| crystal | space group | theory | result |
|---|---|---|---|
| Er3CuGeS7 | P63 | r²SCAN | S_vib(50 K) 43 J/(mol K); S_vib(100 K) 125 J/(mol K); S_vib(200 K) 269 J/(mol K); S_vib(298 K) 372 J/(mol K); S_vib(600 K) 570 J/(mol K); S_vib(1000 K) 721 J/(mol K) |
| ScAsO4 | P21/c | PET-OMAD-S (machine-learned potential) | lowest q = 0 optical phonon frequency ν_opt (minus sign if imaginary) 114.3 cm^-1; mean coefficient of linear thermal expansion at room temperature 5.335 ×10⁻⁶ K⁻¹; mode-averaged Grüneisen parameter at room temperature 1.031; CP(T = 300 K) 109.50 J/(mol K); standard entropy at 298.15 K 97.14 J/(mol K) |